Simulation summary

Task: estimate the HSE result for MgBeHg2Te4 (space group I-42m).
Answer: lowest ω_opt(Γ) (< 0 if imaginary) 33.13 cm^-1

Task: estimate the r²SCAN+rVV10 with HSE06 band edges result for the tetragonal HfO2(100)/cubic Sc2O3(110) heterojunction.
Answer: VBM of HfO2 relative to Sc2O3 -0.0481 eV and CBM of HfO2 relative to Sc2O3 0.571 eV

Q: What does PET-MAD-S 1.6 (machine-learned potential) give for InAl5P3Sb3 (space group P3m1)?
A: The formation energy from the elements is -0.36 eV per atom.

Q: What does r²SCAN+rVV10 give for monoclinic KCrGeSe3 (space group P21/m)?
A: The hole effective mass along b is 0.24 m_e, the effective mass of holes in a direction inclined at 5° to [101] is 1.6 m_e and the effective mass of holes in a direction inclined at 18° to [10−1] is 3.3 m_e.

Q: What does r²SCAN give for the (110) face of orthorhombic Y2HfO5 (space group Cmcm) (terminated by 2 O over O)?
A: The ESS − EV (filled surface states) is 0.31 eV and the scalar surface stress ½ Tr f (positive if tensile) is 1.1 N/m.

Q: What does r²SCAN + SOC give for Ca4In2N (space group I41/amd) (remark: The undoped crystal's own electrons and holes change the coefficient by 10 μV/K or more up to 10²⁰ per cm³ at 300 K, up to 10²¹ at 600 K and up to 10²¹ at 900 K, and the second set's often at heavier doping and lower temperature too. Those values hang on the overlap, and on giving electrons and holes the same relaxation time. r2SCAN can close a real gap. HSE06 gives these bands no gap)?
A: The a-axis electrical conductivity per relaxation time σ/τ of the undoped material at 300 K is 170 ×10¹⁸ per Ω m s, the a-axis electrical conductivity per relaxation time σ/τ of the undoped material at 600 K is 180 ×10¹⁸ per Ω m s, the a-axis electrical conductivity per relaxation time σ/τ of the undoped material at 900 K is 180 ×10¹⁸ per Ω m s, the intrinsic c-axis conductivity per unit relaxation time (σc/τ) at T = 300 K is 41 ×10¹⁸ per Ω m s, the intrinsic c-axis conductivity per unit relaxation time (σc/τ) at T = 600 K is 39 ×10¹⁸ per Ω m s and the intrinsic c-axis conductivity per unit relaxation time (σc/τ) at T = 900 K is 38 ×10¹⁸ per Ω m s.

Q: What does r²SCAN+rVV10 give for Ruddlesden–Popper Sr3Ti2O7 (space group I4/mmm)?
A: The incompressibility is 159 GPa.

Q: What does r²SCAN give for monoclinic Eu3Re2O10 (space group C2/m)?
A: The Fermi-level density of states g(EF) in the presence of SOC is 0.85 per eV per atom.

Task: estimate the r²SCAN result for tetragonal SrHfRh2 (space group P4/mmm).
Answer: (ρλ)_max (worst transport axis) 19.1 ×10⁻¹⁶ Ω m²

Task: estimate the r²SCAN0 result for rhombohedral LaHBrI (space group R3m) (at a pressure of 2 GPa).
Answer: calculated VBM–CBM gap 5.33 eV

Q: What does r²SCAN give for monoclinic Ni2CoGa (space group C2/m)?
A: The Ga 4p orbital occupancy per atom is 2.6 and the centroid of the occupied Ga 4p PDOS (EF = 0) is -4.32 eV.

Q: What does r²SCAN give for tetragonal CaFeCoB2 (space group I-4m2)?
A: The electric field gradient Vzz at Ca is -4.14 ×10²¹ V/m², the EFG asymmetry parameter η at the Ca site is 0.07, the absolute value of eQV_zz/h at the calcium nucleus is 4.08 MHz, the Ca NQR frequency ν_NQR (highest line) is 0.874 MHz, the electric field gradient Vzz at Fe is 7.54 ×10²¹ V/m² and the EFG asymmetry parameter η at the Fe site is 0.32.

Task: estimate the r²SCAN with HSE06 band edges result for F incorporated on the O sublattice (FO) in triclinic Ca2ZrTiSi2O10 (space group P-1) (Wyckoff position 2i (0.39, 0.24, 0.57)) (remark: further charges may be stable).
Answer: full width at half maximum of the emission band at 300 K for hole capture at charge 0 0.74 eV

Q: What does r²SCAN give for SrCa2WN4 (space group Pbca) (at 600 K)?
A: The median free path ℓ of the phonons that carry heat is 17 nm, the median velocity of the phonons responsible for heat conduction is 2.5 km s⁻¹ and the median phonon scattering time for heat-carrying modes is 5.3 ps.

Task: estimate the TM result for cubic CrRuFeGa (space group F-43m).
Answer: reflectance (589 nm) 66.07 %, n(589 nm) 5.266, k (589 nm) 4.777, n(193 nm) 1.014 and k (193 nm) 2.050

Q: What does r²SCAN give for AgAu3 (space group I4/mmm)?
A: The intraband plasma frequency is 8.33 eV, the Fermi-surface rms average of vF is 13.3 ×10⁵ m/s, the interconnect figure of merit ρλ is 9.59 ×10⁻¹⁶ Ω m², the smallest principal plasma frequency is 8.20 eV, the max. plasma freq. is 8.59 eV and the ρλ product along the best axis is 9.00 ×10⁻¹⁶ Ω m².